Computed values

According to HISS, β-Co2As2O7 (space group C2/m) (remark: other calculations of this phase find no net moment) has a M_tot per f.u. of 6.00 μ_B.

According to DFT (r2SCAN), tetragonal Fe1 Nb1 Ru2 (space group P4/mmm, No. 123) has a M_tot per f.u. of 0.00 μ_B.

At the DFT (r2SCAN) level, Na2Sn3O7 (space group Pnma) shows a M_tot per f.u. of 0.00 μ_B.

At the DFT (r2SCAN) level, cubic Al1 Rh1 Ti2 (space group F-43m, No. 216) shows a M_tot per f.u. of 2.09 μ_B.